tetragonal Na4IrO4 (sodium iridium oxide) in I4/m, tetragonal was studied in HSE06, where its calculated min. direct gap equals 2.42 eV.
M-type hexaferrite LaFe12O19 was studied in HSE06, where its calculated min. direct gap equals 1.16 eV.
Sr2Cu3O4Cl2 in I4/mmm was studied in HSE06, where its calculated min. direct gap equals 3.59 eV.
tetragonal FeBON in P4/nmm, tetragonal was studied in HSE06, where its calculated min. direct gap equals 1.28 eV.